Calculated properties

With r2SCAN, we obtain for hexagonal Ge2 N4 W1 (No. 194) a volume of 11.5 Å³/atom.